When TiNb₂C₂ (C2/c, #15) is calculated with r2SCAN, the Fermi-level DOS projected onto Ti 3d orbitals (per eV per Ti atom) is 0.92, the Fermi-level DOS projected onto Nb 4d orbitals (per eV per Nb atom) is 1.01 and the Fermi-level DOS projected onto C 2p orbitals (per eV per C atom) is 0.10. When ZrNiPd (C2/m) is calculated with r2SCAN, the Fermi-level DOS projected onto Zr 4d orbitals (per eV per Zr atom) is 0.79, the Fermi-level DOS projected onto Ni 3d orbitals (per eV per Ni atom) is 0.47 and the Fermi-level DOS projected onto Pd 4d orbitals (per eV per Pd atom) is 0.15. When CrRuPt₂ (P4/mmm, #123) is calculated with r2SCAN, the Fermi-level DOS projected onto Cr 3d orbitals (per eV per Cr atom) is 0.98, the Fermi-level DOS projected onto Ru 4d orbitals (per eV per Ru atom) is 1.54 and the Fermi-level DOS projected onto Pt 5d orbitals (per eV per Pt atom) is 0.66. When BaPtSi3 (I4mm) is calculated with r2SCAN, the Fermi-level DOS projected onto Ba 5d orbitals (per eV per Ba atom) is 0.21, the Fermi-level DOS projected onto Pt 5d orbitals (per eV per Pt atom) is 0.21 and the Fermi-level DOS projected onto Si 3p orbitals (per eV per Si atom) is 0.31. We ran r2SCAN on Sr₂ZnIn₇ (P-4m2, #115) and found that its Fermi-level DOS projected onto Sr 4d orbitals (per eV per Sr atom) is 0.22, its Fermi-level DOS projected onto Zn 3d orbitals (per eV per Zn atom) is 0.006, its Fermi-level DOS projected onto In 5s orbitals (per eV per In atom) is 0.051 and its Fermi-level DOS projected onto In 5p orbitals (per eV per In atom) is 0.22. When TmFe2O4 (C2/m) is calculated with r2SCAN+U, the Fermi-level DOS projected onto Tm 5d orbitals (per eV per Tm atom) is 0.002, the Fermi-level DOS projected onto Fe 3d orbitals (per eV per Fe atom) is 0.42 and the Fermi-level DOS projected onto O 2p orbitals (per eV per O atom) is 0.038. When Sr₂ScGeSe₅ (Cmc2₁, #36) is calculated with r2SCAN+rVV10, the Fermi-level DOS projected onto Sr 4d orbitals (per eV per Sr atom) is 0.011, the Fermi-level DOS projected onto Sc 3d orbitals (per eV per Sc atom) is 0.082, the Fermi-level DOS projected onto Ge 4s orbitals (per eV per Ge atom) is 0.13, the Fermi-level DOS projected onto Ge 4p orbitals (per eV per Ge atom) is 0.035 and the Fermi-level DOS projected onto Se 4p orbitals (per eV per Se atom) is 0.040. We ran r2SCAN on YMnSi (Pnma, #62) and found that its Fermi-level DOS projected onto Y 4d orbitals (per eV per Y atom) is 1.08, its Fermi-level DOS projected onto Mn 3d orbitals (per eV per Mn atom) is 0.85 and its Fermi-level DOS projected onto Si 3p orbitals (per eV per Si atom) is 0.16. We ran r2SCAN on In₃Ga (Fm-3m, #225) and found that its Fermi-level DOS projected onto In 5s orbitals (per eV per In atom) is 0.14, its Fermi-level DOS projected onto In 5p orbitals (per eV per In atom) is 0.29, its Fermi-level DOS projected onto Ga 4s orbitals (per eV per Ga atom) is 0.11 and its Fermi-level DOS projected onto Ga 4p orbitals (per eV per Ga atom) is 0.40. We ran r2SCAN+rVV10 on Ca₂BiS (R-3m, #166) and found that its Fermi-level DOS projected onto Ca 3d orbitals (per eV per Ca atom) is 0.16, its Fermi-level DOS projected onto Bi 6s orbitals (per eV per Bi atom) is 0.006, its Fermi-level DOS projected onto Bi 6p orbitals (per eV per Bi atom) is 1.01 and its Fermi-level DOS projected onto S 3p orbitals (per eV per S atom) is 0.008. When TaMnPt₁₄ (P4/mmm, #123) is calculated with r2SCAN, the Fermi-level DOS projected onto Ta 5d orbitals (per eV per Ta atom) is 0.44, the Fermi-level DOS projected onto Mn 3d orbitals (per eV per Mn atom) is 0.30 and the Fermi-level DOS projected onto Pt 5d orbitals (per eV per Pt atom) is 1.06. We ran r2SCAN on La₂Ag₃Zn (Pmm2, #25) and found that its Fermi-level DOS projected onto La 5d orbitals (per eV per La atom) is 1.19, its Fermi-level DOS projected onto La 4f orbitals (per eV per La atom) is 0.14, its Fermi-level DOS projected onto Ag 4d orbitals (per eV per Ag atom) is 0.038 and its Fermi-level DOS projected onto Zn 3d orbitals (per eV per Zn atom) is 0.008. We ran r2SCAN on La2ZnP4 (P-4m2) and found that its Fermi-level DOS projected onto La 5d orbitals (per eV per La atom) is 0.12, its Fermi-level DOS projected onto La 4f orbitals (per eV per La atom) is 0.043, its Fermi-level DOS projected onto Zn 3d orbitals (per eV per Zn atom) is 0.017 and its Fermi-level DOS projected onto P 3p orbitals (per eV per P atom) is 0.26. We ran r2SCAN on CoNiAl₂ (P4/mmm, #123) and found that its Fermi-level DOS projected onto Co 3d orbitals (per eV per Co atom) is 0.40, its Fermi-level DOS projected onto Ni 3d orbitals (per eV per Ni atom) is 0.40 and its Fermi-level DOS projected onto Al 3p orbitals (per eV per Al atom) is 0.18. We ran r2SCAN on BaRh₄Ge₆ (I-42m, #121) and found that its Fermi-level DOS projected onto Ba 5d orbitals (per eV per Ba atom) is 0.17, its Fermi-level DOS projected onto Rh 4d orbitals (per eV per Rh atom) is 0.31, its Fermi-level DOS projected onto Ge 4s orbitals (per eV per Ge atom) is 0.017 and its Fermi-level DOS projected onto Ge 4p orbitals (per eV per Ge atom) is 0.21. When filled skutterudite LaOs₄P₁₂ (Im-3, #204) is calculated with r2SCAN, the Fermi-level DOS projected onto La 5d orbitals (per eV per La atom) is 0.098, the Fermi-level DOS projected onto La 4f orbitals (per eV per La atom) is 0.17, the Fermi-level DOS projected onto Os 5d orbitals (per eV per Os atom) is 0.35 and the Fermi-level DOS projected onto P 3p orbitals (per eV per P atom) is 0.24.